Simulation summary

## half-Heusler LiInSn
r²SCAN+rVV10 results
cell volume V: 299.3 Å³
number of atoms in the cell: 12

## Cd3In2GaBi3S3 (Cm)
MACE-MPA-0 (machine-learned potential) results
cell volume V: 755.4 Å³
number of atoms in the cell: 24

## Ti2Pd2Au2InAl (P-4m2)
HSE06 hybrid DFT results
cell volume V: 131.2 Å³
number of atoms in the cell: 8

## ordered NaBr0.75Cl0.25 (Amm2)
r2SCAN meta-GGA results
cell volume V (16 atoms): 556.2 Å³
volume per atom: 34.76 Å³

## NaSrMnF6 (C2/c)
PBE+U results
cell volume V: 561.2 Å³
number of formula units Z: 4

## NdNiB2 (Pnma)
GGA-PBE results
cell volume V: 203.0 Å³
number of formula units Z: 4

## Ba6SbB3S12 (P21/c)
GGA-PBE results
cell volume V (88 atoms): 2321 Å³

## Sc4RuZn (P4/mmm)
r2SCAN meta-GGA results
cell volume V (6 atoms): 122.0 Å³

## HfTeSe (P3m1)
r²SCAN+rVV10 results
cell volume V: 84.18 Å³
number of atoms in the cell: 3

## LiHg3 (P63/mmc)
r2SCAN meta-GGA results
cell volume V (8 atoms): 171.8 Å³

## CaYCuS3 (C2/m)
r²SCAN+D3(BJ)-ATM results
cell volume V: 495.3 Å³
number of formula units Z: 4

## Mg3ZrPt2 (Pmc21)
PET-OMat-S (machine-learned potential) results
cell volume V: 227.9 Å³
number of formula units Z: 2